cubic NiFe7 [Im-3m] by HSEsol → cell volume (Z = 2) 186.0 Å³
Na2TiNiH6 [P4mm] by r2SCAN+rVV10 → cell volume (10 atoms) 85.90 Å³
TeO2Cl2 [Fdd2] by r2SCAN+D3(BJ) → cell volume (Z = 8) 962.6 Å³
tetragonal ordered Hf0.5Zr0.5NbGe [I4mm] by DFT (r2SCAN) → cell volume 221.0 Å³, number of atoms in the cell 12
trigonal Zn5MgS6 [P3m1] by revPBE → cell volume (12 atoms) 254.6 Å³
monoclinic PdAs2S4 [C2/c] by r2SCAN+rVV10 → cell volume 654.1 Å³, number of formula units Z 4
L12 Pd3La by rev-vdW-DF2 → cell volume (Z = 1) 75.42 Å³
tetragonal Ni2MoMnTi4 [P4/mmm] by DFT-PBEsol → cell volume (Z = 1) 108.5 Å³
rhombohedral AlYO3 [R32] by DFT-PBEsol → cell volume (hexagonal axes) 339.8 Å³, number of atoms in the cell 30
monoclinic CuAgK2F6 [C2/m] by DFT (r2SCAN) → cell volume 290.8 Å³, number of formula units Z 2
Sn2ZrMo2S10 [P-3m1] by rVV10 → cell volume 320.8 Å³, number of atoms in the cell 15
hexagonal TaTiSi2 [P-6m2] by PET-OMAD-S (machine-learned potential) → cell volume (Z = 1) 60.47 Å³